Computed values

Task: estimate the r2SCAN result for BAl6P6As (R3m).
Answer: unit cell volume (hexagonal axes) 826.5 Å³ and number of formula units Z 3

Q: What does r2SCAN give for CrMn2Pd (Fm-3m)?
A: The unit cell volume (Z = 4) is 249.1 Å³.

Task: estimate the PET-OMAD-S (machine-learned potential) result for AuAgPdSn (Ama2).
Answer: unit cell volume 275.9 Å³, number of atoms in the cell 16 and volume per atom 17.24 Å³

Task: estimate the PBEsol result for BaCaPd2Al4 (Amm2).
Answer: unit cell volume 347.3 Å³ and number of formula units Z 2

Task: estimate the vdW-DF-cx result for Cd3Hg2Se5 (Imm2).
Answer: unit cell volume 570.5 Å³ and number of formula units Z 2

Task: estimate the PBEsol result for Nb2TaCN2 (P3m1).
Answer: unit cell volume 65.01 Å³ and number of formula units Z 1

Task: estimate the r2SCAN+rVV10 result for C9H5N (P-1).
Answer: unit cell volume 322.0 Å³, number of formula units Z 2 and volume per atom 10.73 Å³

Task: estimate the r2SCAN result for SrO3 (Aea2).
Answer: unit cell volume 228.0 Å³, number of formula units Z 4 and volume per atom 14.25 Å³

Task: estimate the r2SCAN result for V12GeAs3 (Fm-3).
Answer: unit cell volume 840.2 Å³ and number of formula units Z 4

Q: What does PBEsol give for WNi3Mg2 (P4/mmm)?
A: The unit cell volume (Z = 1) is 79.76 Å³.

Q: What does PBEsol give for Ta5Fe (P4/mmm)?
A: The unit cell volume (6 atoms) is 98.33 Å³.

Task: estimate the r2SCAN result for Pt4ZnGe2 (P4/mmm).
Answer: unit cell volume 109.4 Å³ and number of atoms in the cell 7

Task: estimate the PET-OMAD-S (machine-learned potential) result for Ta2O5 (Pmmn) (remark: doubtful).
Answer: unit cell volume 192.8 Å³ and number of formula units Z 2

Task: estimate the PET-OMat-S+D3(BJ) (machine-learned potential) result for monoclinic Ga2S3.
Answer: unit cell volume 426.6 Å³, number of formula units Z 4 and volume per atom 21.33 Å³

Q: What does r2SCAN give for LiTcN2 (I-42d)?
A: The unit cell volume is 192.6 Å³ and the number of atoms in the cell is 16.

Task: estimate the r2SCAN+rVV10 result for KTlCl4 (I41/a).
Answer: unit cell volume (Z = 4) 707.3 Å³ and volume per atom 29.47 Å³